Simulation summary

r2SCAN+U run on CoNb3P6O24 [P1, No. 1] finished: magnetic moment per atom = 0.1 μB/atom